Simulation summary

crystal & symmetry & theory & remark & result \\
\hline
Ag2CdGeS2Se2 & C2 & PET-MAD-S 1.6 (machine-learned potential) & - & Hill-averaged shear modulus GH 13.94 GPa; VRH-averaged elastic modulus E 38.29 GPa; maximum phonon frequency at Γ (simulation cell) 347.5 cm⁻¹; Poisson's ratio from the Hill-averaged bulk and shear moduli 0.373; vL (polycrystal) 3.616 km/s; aggregate shear-wave velocity VS 1.627 km/s \\
Co2CuAl & P4/mmm, #123 & PET-OMat-S (machine-learned potential) & - & Hill-averaged shear modulus GH 66.34 GPa; VRH-averaged elastic modulus E 174.8 GPa; elastic modulus C11 223.3 GPa; elastic modulus C12 137.0 GPa; elastic modulus C13 136.7 GPa; elastic modulus C33 179.0 GPa \\
Fe2Pd & Fd-3m, #227 & HSE & doubtful & Hill-averaged shear modulus GH 73.95 GPa; VRH-averaged elastic modulus E 190.6 GPa; elastic modulus C11 214.2 GPa; elastic modulus C12 118.5 GPa; elastic modulus C44 99.05 GPa; Poisson's ratio from the Hill-averaged bulk and shear moduli 0.289 \\
SrCu3Ge2 & C2/m, #12 & PET-OMAD-S (machine-learned potential) & - & Hill-averaged shear modulus GH 32.26 GPa; VRH-averaged elastic modulus E 84.55 GPa; Poisson's ratio from the Hill-averaged bulk and shear moduli 0.310; vL (polycrystal) 4.148 km/s; aggregate shear-wave velocity VS 2.175 km/s; ΘD (elastic) 280.6 K \\
ScAlN2 & Pmc21 & GGA-PBEsol & doubtful & Hill-averaged shear modulus GH 48.46 GPa; VRH-averaged elastic modulus E 129.3 GPa; Poisson's ratio from the Hill-averaged bulk and shear moduli 0.334; vL (polycrystal) 7.403 km/s; aggregate shear-wave velocity VS 3.697 km/s; ΘD (elastic) 543.9 K \\
SnSiO3 & R-3, #148 & PET-OMat-S (machine-learned potential) & - & Hill-averaged shear modulus GH 32.25 GPa; VRH-averaged elastic modulus E 77.77 GPa; elastic modulus C11 232.8 GPa; elastic modulus C12 63.10 GPa; elastic modulus C13 4.60 GPa; elastic modulus C33 19.49 GPa \\
CaRhCl6 & R-3, #148 & SevenNet-l3i5 (machine-learned potential) & - & Hill-averaged shear modulus GH 9.61 GPa; VRH-averaged elastic modulus E 24.30 GPa; elastic modulus C11 26.22 GPa; elastic modulus C12 6.11 GPa; elastic modulus C13 14.70 GPa; elastic modulus C33 41.17 GPa \\
MgPbSe2 & P4/mmm, #123 & WC & - & Hill-averaged shear modulus GH 33.60 GPa; VRH-averaged elastic modulus E 84.57 GPa; elastic modulus C11 101.7 GPa; elastic modulus C12 57.00 GPa; elastic modulus C13 16.98 GPa; elastic modulus C33 139.5 GPa \\
FeCo6Ge & P-6m2, #187 & PET-OMat-S (machine-learned potential) & - & Hill-averaged shear modulus GH 85.65 GPa; VRH-averaged elastic modulus E 207.6 GPa; elastic modulus C11 254.0 GPa; elastic modulus C12 83.93 GPa; elastic modulus C13 34.10 GPa; elastic modulus C33 270.4 GPa \\
VNb2TaC4 & Pmm2, #25 & PET-OMat-S (machine-learned potential) & - & Hill-averaged shear modulus GH 171.2 GPa; VRH-averaged elastic modulus E 428.2 GPa; Poisson's ratio from the Hill-averaged bulk and shear moduli 0.250; vL (polycrystal) 7.601 km/s; aggregate shear-wave velocity VS 4.387 km/s; ΘD (elastic) 654.7 K \\
Cd2HgSeTe2 & P3m1, #156 & GGA-PBEsol & - & Hill-averaged shear modulus GH 13.75 GPa; VRH-averaged elastic modulus E 37.36 GPa; elastic modulus C11 66.69 GPa; elastic modulus C12 35.40 GPa; elastic modulus C13 30.30 GPa; elastic modulus C33 70.44 GPa \\
In2SnF6 & C2/m, #12 & PET-OMat-S (machine-learned potential) & - & Hill-averaged shear modulus GH 6.38 GPa; VRH-averaged elastic modulus E 16.67 GPa; Poisson's ratio from the Hill-averaged bulk and shear moduli 0.307; vL (polycrystal) 2.323 km/s; aggregate shear-wave velocity VS 1.227 km/s; ΘD (elastic) 150.1 K \\